Computed values

NiAuSn (Pnma), (011) surface, no spin
functional: r2SCAN meta-GGA
surface formation energy: 1.09 J m⁻²

(10-10)-oriented FeLu6Sb2 surface (P-62m), top layer Lu, then Sb
functional: r2SCAN meta-GGA
surface formation energy: 0.98 J m⁻²

Zr4BN3 (Cmcm), (010) surface
functional: r2SCAN meta-GGA
surface formation energy: 1.47 J m⁻²

PtS (P6222), (10-12) surface
functional: r2SCAN meta-GGA
surface formation energy: 0.63 J m⁻²

LaCoSi (P4/nmm), (001) surface
functional: DFT (PBEsol)
surface formation energy: 0.45 J m⁻²

(001)-oriented Y3Te2Se surface (I4/mmm), 9.1 Å film
functional: GAM
remark: doubtful: it includes the strain energy of another functional's geometry
surface formation energy: 0.00 J m⁻²

(21-30)-oriented 6H-SiC surface
functional: r2SCAN meta-GGA
surface formation energy: 3.30 J m⁻²
experiment: SiC (phase not stated): mean surface energy = 2.8 J/m² (ceramic)

(10-11)-oriented Ni9Mg2Ce surface (R-3m), top layer a half-occupied layer of Ce, then Ni
functional: r2SCAN meta-GGA
surface formation energy: 1.92 J m⁻²

Mn3Fe4Pd (Fmmm), (100) surface
functional: r2SCAN meta-GGA
surface formation energy: 1.81 J m⁻²

(21-31)-oriented ordered GeTe0.25Se0.75 surface (R3m)
functional: r²SCAN+rVV10
remark: perhaps lowered by a distortion
surface formation energy: 0.40 J m⁻²

(10-10)-oriented gamma-In2Se3 surface, top layer Se, then a half-occupied layer of Se, 2 In, a half-occupied layer of Se and Se
functional: r²SCAN+rVV10
surface formation energy: 0.50 J m⁻²

(110)-oriented Pd5CoSi2 surface (P-1)
functional: r2SCAN meta-GGA
surface formation energy: 1.56 J m⁻²